## InGeSe3 in R-3
r2SCAN meta-GGA results
magnetic moment per formula unit: 0.00 μB

## FeNi5 in P-6m2
DFT-LDA results
remark: another spin order may be lower
net magnetic moment per formula unit: 5.07 μB

## MgIr4Al3 in Im-3m
GGA-PBEsol results
net magnetic moment per formula unit: 0.00 μB

## NaV2O4 in C2/c
HSE06+D3 results
magnetic moment: 3.00 μB/formula unit

## Ba2CoUO6 in Fm-3m
GGA-PBEsol results
remark: other calculations of this phase find no net moment
total spin moment: 3.0 μB/formula unit

## YPuN2 in R-3m
r2SCAN meta-GGA results
remark: the magnetic order is undecided
magnetic moment: 0.15 μB/formula unit

## Ag3HfBr2F6 in C2/m
r2SCAN meta-GGA results
total magnetic moment per formula unit: 0.94 μB

## MnHfF6 in R-3
r2SCAN+U results
net moment: 0.00 μB per formula unit